Calculated properties

At the DFT-r2SCAN level, La₂FeSn₄ (Amm2) shows an energy above hull of 47 meV/atom, a cohesive energy of 4.23 eV/atom, a states at Fermi level of 0.44 per eV per atom, an unenhanced Sommerfeld coefficient of 7.35 mJ/(mol K²), a density of 7.08 g/cm³ and a formation energy with spin-orbit coupling of -0.578 eV/atom. At the DFT-r2SCAN level, Cs₃Au₃Tl (C2/m) shows an energy above hull of 30 meV/atom, a cohesive energy of 2.36 eV/atom, a states at Fermi level of 0.27 per eV per atom, an unenhanced Sommerfeld coefficient of 4.48 mJ/(mol K²), a density of 7.55 g/cm³ and a formation energy with spin-orbit coupling of -0.277 eV/atom. According to DFT-r2SCAN, Hf₃Ni₂Pd₂As₄ (Pm) has an energy above hull of 1 meV/atom, a cohesive energy of 5.20 eV/atom, a states at Fermi level of 0.10 per eV per atom, an unenhanced Sommerfeld coefficient of 2.5 mJ/(mol K²), a density of 10.42 g/cm³ and a formation energy with spin-orbit coupling of -0.824 eV/atom. According to DFT-r2SCAN, BiRh₂O₅ (Pnma) has an energy above hull of 0.0 meV/atom, a cohesive energy of 4.49 eV/atom, a states at Fermi level of 0.34 per eV per atom, an unenhanced Sommerfeld coefficient of 6.48 mJ/(mol K²), a density of 8.94 g/cm³ and a formation energy with spin-orbit coupling of -1.011 eV/atom. At the DFT-r2SCAN level, Sr₂In₅Sn₄ (C2/m) shows an energy above hull of 77 meV/atom, a cohesive energy of 2.88 eV/atom, a states at Fermi level of 0.37 per eV per atom, an unenhanced Sommerfeld coefficient of 9.7 mJ/(mol K²), a density of 6.27 g/cm³ and a formation energy with spin-orbit coupling of -0.282 eV/atom. At the DFT-r2SCAN level, Hf₄GaC₂Sb (P6̄m2) shows an energy above hull of 47 meV/atom, a cohesive energy of 6.58 eV/atom, a states at Fermi level of 0.34 per eV per atom, an unenhanced Sommerfeld coefficient of 6.48 mJ/(mol K²), a density of 11.52 g/cm³ and a formation energy with spin-orbit coupling of -0.826 eV/atom. At the r2SCAN+rVV10 level, NaCuTeSe₃ (P2₁/m) shows an energy above hull of 74 meV/atom, a cohesive energy of 3.02 eV/atom, a states at Fermi level of 0.12 per eV per atom, an unenhanced Sommerfeld coefficient of 1.68 mJ/(mol K²), a density of 5.24 g/cm³ and a formation energy with spin-orbit coupling of -0.367 eV/atom. According to DFT-r2SCAN, Y₂Nb₃Si₄ (P4₁2₁2) has an energy above hull of 0.0 meV/atom, a cohesive energy of 6.00 eV/atom, a states at Fermi level of 0.37 per eV per atom, an unenhanced Sommerfeld coefficient of 7.83 mJ/(mol K²) and a density of 5.82 g/cm³. At the DFT-r2SCAN level, Ca2Zn3InAl4 (P-4m2) shows an energy above hull of 46 meV/atom, a cohesive energy of 2.83 eV/atom, a states at Fermi level of 0.28 per eV per atom, an unenhanced Sommerfeld coefficient of 6.6 mJ/(mol K²) and a density of 4.10 g/cm³. At the DFT-r2SCAN level, Zr2VAl3 (R-3m) shows an energy above hull of 0.0 meV/atom, a cohesive energy of 5.00 eV/atom, a states at Fermi level of 0.22 per eV per atom, an unenhanced Sommerfeld coefficient of 3.12 mJ/(mol K²) and a density of 4.86 g/cm³. According to DFT-r2SCAN, BiMn₂GaS₆ (P2₁/m) has an energy above hull of 42 meV/atom, a cohesive energy of 3.66 eV/atom, a states at Fermi level of 0.30 per eV per atom, an unenhanced Sommerfeld coefficient of 7.1 mJ/(mol K²), a density of 4.48 g/cm³ and a formation energy with spin-orbit coupling of -0.704 eV/atom. According to DFT-r2SCAN, Sr₂MgRh₄Ge₃ (P4̄m2) has an energy above hull of 17 meV/atom, a cohesive energy of 4.61 eV/atom, a states at Fermi level of 0.39 per eV per atom, an unenhanced Sommerfeld coefficient of 9.1 mJ/(mol K²) and a density of 7.27 g/cm³. According to DFT-r2SCAN, Ga₂Ti₅N₃ (R3̄m) has an energy above hull of 13 meV/atom, a cohesive energy of 5.79 eV/atom, a states at Fermi level of 0.56 per eV per atom, an unenhanced Sommerfeld coefficient of 13.3 mJ/(mol K²) and a density of 5.72 g/cm³. At the DFT-r2SCAN level, Ca₂Ag₄Ga₃Al (P4̄m2) shows an energy above hull of 72 meV/atom, a cohesive energy of 3.06 eV/atom, a states at Fermi level of 0.46 per eV per atom, an unenhanced Sommerfeld coefficient of 10.9 mJ/(mol K²) and a density of 6.08 g/cm³. At the DFT-r2SCAN level, CaAs2 (Cmcm) shows an energy above hull of 81 meV/atom, a cohesive energy of 3.41 eV/atom, a states at Fermi level of 0.19 per eV per atom, an unenhanced Sommerfeld coefficient of 1.32 mJ/(mol K²) and a density of 4.69 g/cm³. According to DFT-r2SCAN, Sc₄Cd₃Al (P4/mmm) has an energy above hull of 4 meV/atom, a cohesive energy of 3.22 eV/atom, a states at Fermi level of 0.76 per eV per atom, an unenhanced Sommerfeld coefficient of 14.32 mJ/(mol K²) and a density of 5.33 g/cm³. According to DFT-r2SCAN, CuCoCr4S8 (F-43m) has an energy above hull of 5 meV/atom, a cohesive energy of 4.21 eV/atom, a states at Fermi level of 0.51 per eV per atom, an unenhanced Sommerfeld coefficient of 16.7 mJ/(mol K²) and a density of 4.07 g/cm³. At the DFT-r2SCAN level, ScHf₃Zr₄N₈ (R3̄m) shows an energy above hull of 31 meV/atom, a cohesive energy of 7.23 eV/atom, a states at Fermi level of 0.31 per eV per atom, an unenhanced Sommerfeld coefficient of 11.5 mJ/(mol K²), a density of 9.31 g/cm³ and a formation energy with spin-orbit coupling of -1.971 eV/atom. According to DFT-r2SCAN, LaMgPd (Pmma) has an energy above hull of 23 meV/atom, a cohesive energy of 3.88 eV/atom, a states at Fermi level of 0.66 per eV per atom, an unenhanced Sommerfeld coefficient of 4.65 mJ/(mol K²) and a density of 6.10 g/cm³. At the DFT-r2SCAN level, Mn₂Rh₃Ir₃ (Pmmm) shows an energy above hull of 20 meV/atom, a cohesive energy of 5.75 eV/atom, a states at Fermi level of 0.94 per eV per atom, an unenhanced Sommerfeld coefficient of 17.60 mJ/(mol K²), a density of 14.97 g/cm³ and a formation energy with spin-orbit coupling of -0.234 eV/atom. According to DFT-r2SCAN, Ag9Zn2Sn (P4/mmm) has an energy above hull of 30 meV/atom, a cohesive energy of 2.66 eV/atom, a states at Fermi level of 0.24 per eV per atom, an unenhanced Sommerfeld coefficient of 6.7 mJ/(mol K²), a density of 9.78 g/cm³ and a formation energy with spin-orbit coupling of 0.012 eV/atom. According to DFT-r2SCAN, MgGa₃ (Pmm2) has an energy above hull of 133 meV/atom, a cohesive energy of 2.54 eV/atom, a states at Fermi level of 0.38 per eV per atom, an unenhanced Sommerfeld coefficient of 3.60 mJ/(mol K²) and a density of 5.30 g/cm³. At the DFT-r2SCAN level, Pd₄Zn₈In (Pmm2) shows an energy above hull of 88 meV/atom, a cohesive energy of 2.70 eV/atom, a states at Fermi level of 0.34 per eV per atom, an unenhanced Sommerfeld coefficient of 10.4 mJ/(mol K²) and a density of 8.96 g/cm³. According to DFT-r2SCAN, Sr₂HfNbO₆ (C2/m) has an energy above hull of 43 meV/atom, a cohesive energy of 6.67 eV/atom, a states at Fermi level of 0.27 per eV per atom, an unenhanced Sommerfeld coefficient of 6.4 mJ/(mol K²), a density of 6.72 g/cm³ and a formation energy with spin-orbit coupling of -3.330 eV/atom. According to DFT-r2SCAN, LaAl₆ (P4/nbm) has an energy above hull of 70 meV/atom, a cohesive energy of 3.85 eV/atom, a states at Fermi level of 0.17 per eV per atom, an unenhanced Sommerfeld coefficient of 2.73 mJ/(mol K²) and a density of 3.47 g/cm³. According to DFT-r2SCAN, BaSrPt₈B₂ (P6/mmm) has an energy above hull of 0.0 meV/atom, a cohesive energy of 5.84 eV/atom, a states at Fermi level of 0.42 per eV per atom, an unenhanced Sommerfeld coefficient of 12.0 mJ/(mol K²), a density of 14.71 g/cm³ and a formation energy with spin-orbit coupling of -0.669 eV/atom. According to r2SCAN+rVV10, Y₅BTe₂ (Pbam) has an energy above hull of 60 meV/atom, a cohesive energy of 5.01 eV/atom, a states at Fermi level of 0.59 per eV per atom, an unenhanced Sommerfeld coefficient of 11.20 mJ/(mol K²), a density of 5.59 g/cm³ and a formation energy with spin-orbit coupling of -0.879 eV/atom. According to DFT-r2SCAN, Yb₃Cu₄Ge₄ (Immm) has an energy above hull of 6 meV/atom, a cohesive energy of 3.93 eV/atom, a states at Fermi level of 1.28 per eV per atom, an unenhanced Sommerfeld coefficient of 33.1 mJ/(mol K²), a density of 9.24 g/cm³ and a formation energy with spin-orbit coupling of -0.575 eV/atom. At the DFT-r2SCAN level, Ti₃Ir₂Zn (P3̄m1) shows an energy above hull of 48 meV/atom, a cohesive energy of 5.66 eV/atom, a states at Fermi level of 0.83 per eV per atom, an unenhanced Sommerfeld coefficient of 11.70 mJ/(mol K²), a density of 10.84 g/cm³ and a formation energy with spin-orbit coupling of -0.694 eV/atom. According to DFT-r2SCAN, ScHf₃ (P6₃/mmc) has an energy above hull of 11 meV/atom, a cohesive energy of 5.77 eV/atom, a states at Fermi level of 0.62 per eV per atom, an unenhanced Sommerfeld coefficient of 5.88 mJ/(mol K²), a density of 10.65 g/cm³ and a formation energy with spin-orbit coupling of 0.004 eV/atom. According to DFT-r2SCAN, Sr₄Ca₅ (I4/mmm) has an energy above hull of 26 meV/atom, a cohesive energy of 1.94 eV/atom, a states at Fermi level of 1.07 per eV per atom, an unenhanced Sommerfeld coefficient of 22.77 mJ/(mol K²) and a density of 2.08 g/cm³. According to DFT-r2SCAN, SrRh₂GeP (I4mm) has an energy above hull of 19 meV/atom, a cohesive energy of 4.95 eV/atom, a states at Fermi level of 0.39 per eV per atom, an unenhanced Sommerfeld coefficient of 4.55 mJ/(mol K²) and a density of 6.89 g/cm³.